Simulation summary

With r²SCAN, we obtain for RbK2ScF6 [Fm-3m] a magnetic moment of 0.00 μB per formula unit.
Calculations on NiHf3Ge3 [#12] with GGA-PBEsol yield a magnetic moment of 0.00 μB per formula unit.
Calculations on Ni3MgTb3Li [#8] with GGA-PBEsol (remark: 4f moments left out) yield a magnetic moment of 0.00 μB per formula unit.
With r²SCAN, we obtain for GaLaN2 [#61] a magnetic moment of 0.00 μB per formula unit.
With GGA-PBEsol, we obtain for Al4Ni2CoIr [#8] a magnetic moment of 0.26 μB per formula unit.
Calculations on Bi(TeO3)I [P21/c] with HSE yield a magnetic moment of 0.00 μB per formula unit.
Calculations on CdSiTeO6 [#149] with HSE yield a magnetic moment of 0.00 μB per formula unit.
Calculations on ThCr2Si2-type Ir2LuSi2 with r²SCAN yield a magnetic moment of 0.00 μB per formula unit.